First-principles data

| compound | space group | theory | result |
|---|---|---|---|
| Sr2CuZn3 | Fmmm, No. 69 | r2SCAN | unscreened plasma energy of free electrons 5.39 eV; least unscreened plasma energy over polarisations 4.53 eV; lowest plasmon 10.39 eV; plasmonic quality −ε1/ε2 at 633 nm 1.8; sunlight absorbed by an opaque piece 27 %; daylight through a 10 nm film 47 % |
| W3Ge | Pm-3n | r2SCAN | unscreened plasma energy of free electrons 5.95 eV; lowest plasmon 22.98 eV; sunlight absorbed by an opaque piece 41 %; daylight through a 10 nm film 14 %; mean interband ε2 from 800 to 2500 nm 31 |
| La4SnSbSe2 | P2/m, No. 10 | r2SCAN+rVV10 | unscreened plasma energy of free electrons 3.03 eV; lowest plasmon 11.69 eV; sunlight absorbed by an opaque piece 65 %; daylight through a 10 nm film 44 %; width of hyperbolic range 0.00 eV; mean interband ε2 from 800 to 2500 nm 6.5 |
| TiAg3Zn12 | P4/mmm, No. 123 | r2SCAN | unscreened plasma energy of free electrons 5.27 eV; least unscreened plasma energy over polarisations 3.10 eV; lowest plasmon 12.50 eV; plasmonic quality −ε1/ε2 at 633 nm 0.52; sunlight absorbed by an opaque piece 26 %; daylight through a 10 nm film 13 % |
| Mg8PdIn2 | I4/mmm | r2SCAN | unscreened plasma energy of free electrons 5.36 eV; least unscreened plasma energy over polarisations 4.43 eV; lowest plasmon 11.27 eV; plasmonic quality −ε1/ε2 at 633 nm 0.93; sunlight absorbed by an opaque piece 23 %; daylight through a 10 nm film 15 % |
| Sc6Pd2In | Immm, No. 71 | r2SCAN | unscreened plasma energy of free electrons 1.48 eV; least unscreened plasma energy over polarisations 1.32 eV; lowest plasmon 12.54 eV; plasmonic quality −ε1/ε2 at 633 nm 0.28; sunlight absorbed by an opaque piece 43 %; daylight through a 10 nm film 31 % |
| SrCa2LaCu | P4/mmm, No. 123 | r2SCAN | unscreened plasma energy of free electrons 2.73 eV; least unscreened plasma energy over polarisations 2.47 eV; lowest plasmon 9.25 eV; plasmonic quality −ε1/ε2 at 633 nm 0.82; sunlight absorbed by an opaque piece 37 %; daylight through a 10 nm film 45 % |
| Mg5AgAu6 | Immm, No. 71 | r2SCAN | unscreened plasma energy of free electrons 7.68 eV; least unscreened plasma energy over polarisations 7.38 eV; plasmonic quality −ε1/ε2 at 633 nm 1.8; sunlight absorbed by an opaque piece 15 %; daylight through a 10 nm film 25 %; width of hyperbolic range 0.00 eV |
| SnSb | Cmcm | r2SCAN+rVV10 | unscreened plasma energy of free electrons 6.98 eV; least unscreened plasma energy over polarisations 2.56 eV; lowest plasmon 14.53 eV; plasmonic quality −ε1/ε2 at 633 nm 0.41; sunlight absorbed by an opaque piece 30 % |
| Ag2Au3Sn | Cmmm | r2SCAN | unscreened plasma energy of free electrons 7.10 eV; least unscreened plasma energy over polarisations 6.40 eV; plasmonic quality −ε1/ε2 at 633 nm 1.1; sunlight absorbed by an opaque piece 22 %; daylight through a 10 nm film 27 %; width of hyperbolic range 0.00 eV |
| CaIrPt | Imma, No. 74 | r2SCAN | unscreened plasma energy of free electrons 4.23 eV; least unscreened plasma energy over polarisations 3.83 eV; plasmonic quality −ε1/ε2 at 633 nm 0.52; sunlight absorbed by an opaque piece 34 %; daylight through a 10 nm film 21 %; width of hyperbolic range 0.00 eV |
| Zr2O | Pnnm | r2SCAN | unscreened plasma energy of free electrons 3.17 eV; least unscreened plasma energy over polarisations 2.60 eV; lowest plasmon 15.56 eV; sunlight absorbed by an opaque piece 49 %; daylight through a 10 nm film 30 %; width of hyperbolic range 0.00 eV |
| Y4Se2S | R-3m | r2SCAN+rVV10 | unscreened plasma energy of free electrons 3.12 eV; least unscreened plasma energy over polarisations 2.68 eV; lowest plasmon 12.35 eV; plasmonic quality −ε1/ε2 at 633 nm 0.44; sunlight absorbed by an opaque piece 47 %; daylight through a 10 nm film 54 % |
| BaMg2Zn | R3m, No. 160 | r2SCAN | unscreened plasma energy of free electrons 3.64 eV; least unscreened plasma energy over polarisations 2.43 eV; lowest plasmon 8.89 eV; plasmonic quality −ε1/ε2 at 633 nm 0.26; sunlight absorbed by an opaque piece 39 %; daylight through a 10 nm film 35 % |
| Th2SbN2 | I4/mmm, No. 139 | r2SCAN | unscreened plasma energy of free electrons 3.88 eV; least unscreened plasma energy over polarisations 0.37 eV; lowest plasmon 1.66 eV; width of clear window above plasmon 0.00 eV; sunlight absorbed by an opaque piece 60 %; daylight through a 10 nm film 79 % |
| In2Sn7 | P-31m, No. 162 | r2SCAN | unscreened plasma energy of free electrons 9.30 eV; least unscreened plasma energy over polarisations 8.69 eV; lowest plasmon 12.75 eV; plasmonic quality −ε1/ε2 at 633 nm 1.5; sunlight absorbed by an opaque piece 12 %; daylight through a 10 nm film 11 % |
| V3C2As | P63/mmc, No. 194 | r2SCAN | unscreened plasma energy of free electrons 4.36 eV; least unscreened plasma energy over polarisations 3.99 eV; lowest plasmon 23.35 eV; plasmonic quality −ε1/ε2 at 633 nm 0.49; sunlight absorbed by an opaque piece 39 %; daylight through a 10 nm film 33 % |
| EuZn5 | P6/mmm, No. 191 | r2SCAN | unscreened plasma energy of free electrons 4.59 eV; least unscreened plasma energy over polarisations 4.42 eV; lowest plasmon 12.03 eV; plasmonic quality −ε1/ε2 at 633 nm 0.07; sunlight absorbed by an opaque piece 36 %; daylight through a 10 nm film 20 % |
| Mg2IrZn6 | P42/mnm | r2SCAN | unscreened plasma energy of free electrons 5.64 eV; least unscreened plasma energy over polarisations 5.40 eV; lowest plasmon 14.31 eV; plasmonic quality −ε1/ε2 at 633 nm 0.68; sunlight absorbed by an opaque piece 29 %; daylight through a 10 nm film 22 % |
| ScMgPt4Ga2 | P4/mmm, No. 123 | r2SCAN | unscreened plasma energy of free electrons 6.14 eV; least unscreened plasma energy over polarisations 2.26 eV; lowest plasmon 13.52 eV; plasmonic quality −ε1/ε2 at 633 nm 0.32; sunlight absorbed by an opaque piece 37 %; daylight through a 10 nm film 31 % |
| BaIr3Ge2 | P6/mmm, No. 191 | r2SCAN | unscreened plasma energy of free electrons 5.10 eV; least unscreened plasma energy over polarisations 2.91 eV; lowest plasmon 12.26 eV; plasmonic quality −ε1/ε2 at 633 nm 0.09; sunlight absorbed by an opaque piece 38 %; daylight through a 10 nm film 29 % |
| CaPt5Si3 | Cmcm, No. 63 | r2SCAN | unscreened plasma energy of free electrons 3.32 eV; least unscreened plasma energy over polarisations 2.56 eV; lowest plasmon 18.16 eV; sunlight absorbed by an opaque piece 47 %; daylight through a 10 nm film 28 %; width of hyperbolic range 0.00 eV |
| SrAu3Sn2 | C2/m | r2SCAN | unscreened plasma energy of free electrons 4.12 eV; least unscreened plasma energy over polarisations 3.38 eV; lowest plasmon 11.63 eV; plasmonic quality −ε1/ε2 at 633 nm 0.33; sunlight absorbed by an opaque piece 35 %; daylight through a 10 nm film 21 % |
| Zr3Pd2In3 | P-62m, No. 189 | r2SCAN | unscreened plasma energy of free electrons 2.85 eV; least unscreened plasma energy over polarisations 2.12 eV; lowest plasmon 13.40 eV; plasmonic quality −ε1/ε2 at 633 nm 0.00; sunlight absorbed by an opaque piece 43 %; daylight through a 10 nm film 22 % |